GaMnNi$_{2}$ (I4/mmm, No. 139) | r²SCAN | volume scaling exponent of the magnetic moment: 0.52 | inverse volume compressibility: 165 GPa; vs measured: GaMnNi2 (L2_1, Fm-3m): bulk modulus = 146 GPa
amorphous Ga61Si24In8Zn7 oxide | r2SCAN+rVV10 (remark: a learned potential made the glass) | harmonic lattice specific heat C$_{V}$ at 500 K: 0.625 J g⁻¹ K⁻¹ | harmonic lattice specific heat C$_{V}$ at 600 K: 0.653 J g⁻¹ K⁻¹